First-principles data

| compound | symmetry | functional | remark | result |
|---|---|---|---|---|
| fcc palladium | - | TPSS | - | cell volume (4 atoms) 59.54 Å³ |
| Ti2WRh | P4/mmm | PBEsol | - | cell volume 59.77 Å³; number of formula units Z 1; volume per atom 14.94 Å³ |
| Ga12PoS11 | P3m1 | HSE06+D3 | - | cell volume (Z = 1) 516.7 Å³ |
| CsAu2Br3 | Cmcm | LDA | - | cell volume 712.5 Å³; number of atoms in the cell 24 |
| BaSrZr2O6 | R3m | PBEsol | - | cell volume (hexagonal axes) 432.2 Å³; number of atoms in the cell 30; volume per atom 14.41 Å³ |
| Sc2Hf3Zr3N8 | Fmmm | PBEsol | - | cell volume (64 atoms) 732.8 Å³; volume per atom 11.45 Å³ |
| Ta2ZrTiN4 | P3m1 | PBEsol | - | cell volume 83.77 Å³; number of formula units Z 1; volume per atom 10.47 Å³ |
| TaNi2Mo8 | C2/m | r²SCAN+rVV10 | - | cell volume (Z = 2) 327.0 Å³ |
| AlCH | P4/nmm | rev-vdW-DF2 | - | cell volume (6 atoms) 65.64 Å³ |
| MgMn3Te4 | P-43m | PBEsol | not the ground state | cell volume 250.6 Å³; number of atoms in the cell 8 |
| PtAg2Sn4 | C2/m | PBEsol | - | cell volume 306.2 Å³; number of atoms in the cell 14; volume per atom 21.87 Å³ |
| HfPd3 | Pm-3m | vdW-DF-cx | - | cell volume 62.22 Å³; number of formula units Z 1 |
| CaMgSn | P-62m | r2SCAN | - | cell volume (Z = 3) 240.7 Å³; volume per atom 26.74 Å³ |
| NbVNi6 | P-6m2 | PBEsol | - | cell volume 90.87 Å³; number of formula units Z 1 |
| KNaCu2S2 | Imm2 | PBEsol | - | cell volume (24 atoms) 468.9 Å³ |
| Li2Rh2GeO6 | C2/m | r2SCAN | - | cell volume 221.3 Å³; number of formula units Z 2 |